Calculated properties

LuTa3O9 (Pnma) (at 300 K) was studied in r2SCAN meta-GGA, where its frequency below which heat is carried in 100 nm grains (50%) equals 72 cm-1 and its frequency below which heat is carried in 100 nm grains (90%) equals 247 cm-1.
groatite (NaCaMn$_{2}$(HPO$_{4}$)$_{2}$(PO$_{4}$)) (at 600 K) was studied in r2SCAN+U, where its frequency below which heat is carried in 100 nm grains (50%) equals 63 cm-1 and its frequency below which heat is carried in 100 nm grains (90%) equals 249 cm-1.
bismuth cadmium oxide (BiCdO$_{3}$) (#146) (at 300 K) was studied in r2SCAN meta-GGA, where its frequency below which heat is carried in 100 nm grains (50%) equals 47 cm-1 and its frequency below which heat is carried in 100 nm grains (90%) equals 144 cm-1.
Within r2SCAN meta-GGA, hafnium ruthenium palladium antimonide (Hf$_{2}$RuPdSb$_{2}$) (#122) (at 300 K) is found to have a frequency below which heat is carried in 100 nm grains (50%) of 76 cm-1 and a frequency below which heat is carried in 100 nm grains (90%) of 143 cm-1.
Within r2SCAN+U, zinc nickel aluminum oxide (ZnNiAlO$_{4}$) (#15) (at 600 K) is found to have a frequency below which heat is carried in 100 nm grains (50%) of 111 cm-1 and a frequency below which heat is carried in 100 nm grains (90%) of 312 cm-1.
KNaSmTaO$_{5}$ (#129) (at 300 K) was studied in r2SCAN meta-GGA, where its frequency below which heat is carried in 100 nm grains (50%) equals 55 cm-1 and its frequency below which heat is carried in 100 nm grains (90%) equals 349 cm-1.
Within r2SCAN meta-GGA, ordered Hf$_{0.5}$Ti$_{0.5}$O$_{2}$ (#18) (at 600 K) is found to have a frequency below which heat is carried in 100 nm grains (50%) of 73 cm-1 and a frequency below which heat is carried in 100 nm grains (90%) of 336 cm-1.
KPuO$_{2}$(CO$_{3}$) (#194) (at 300 K) was studied in r2SCAN meta-GGA, where its frequency below which heat is carried in 100 nm grains (50%) equals 65 cm-1 and its frequency below which heat is carried in 100 nm grains (90%) equals 262 cm-1.
chromium niobium sulfide (CrNbS$_{5}$) (#11) (at 300 K) was studied in r2SCAN+rVV10, where its frequency below which heat is carried in 100 nm grains (50%) equals 86 cm-1 and its frequency below which heat is carried in 100 nm grains (90%) equals 173 cm-1.
Within r2SCAN+U, PdCr2O6 (Pnnm) (at 600 K) is found to have a frequency below which heat is carried in 100 nm grains (50%) of 120 cm-1 and a frequency below which heat is carried in 100 nm grains (90%) of 281 cm-1.
Within r2SCAN meta-GGA, Li$_{2}$B$_{3}$O$_{4}$F$_{3}$ (#19) (at 300 K) is found to have a frequency below which heat is carried in 100 nm grains (50%) of 57 cm-1 and a frequency below which heat is carried in 100 nm grains (90%) of 615 cm-1.
Within r2SCAN meta-GGA, zinc silicide (ZnSi$_{64}$) (#215) (at 600 K) is found to have a frequency below which heat is carried in 100 nm grains (50%) of 140 cm-1 and a frequency below which heat is carried in 100 nm grains (90%) of 306 cm-1.
HfZrRh2Sb2 (R3m) (at 600 K) was studied in r2SCAN meta-GGA, where its frequency below which heat is carried in 100 nm grains (50%) equals 86 cm-1 and its frequency below which heat is carried in 100 nm grains (90%) equals 146 cm-1.
calcium antimonide (Ca$_{2}$Sb) (#139) (at 600 K) was studied in r2SCAN+rVV10, where its frequency below which heat is carried in 100 nm grains (50%) equals 69 cm-1 and its frequency below which heat is carried in 100 nm grains (90%) equals 184 cm-1.
Sr3Ga3Ge2SbO14 (P321) (at 600 K) was studied in r2SCAN meta-GGA, where its frequency below which heat is carried in 100 nm grains (50%) equals 67 cm-1 and its frequency below which heat is carried in 100 nm grains (90%) equals 328 cm-1.
zircon-type lutetium(III) phosphate (#141) (at 300 K) was studied in r2SCAN meta-GGA, where its frequency below which heat is carried in 100 nm grains (50%) equals 86 cm-1 and its frequency below which heat is carried in 100 nm grains (90%) equals 208 cm-1.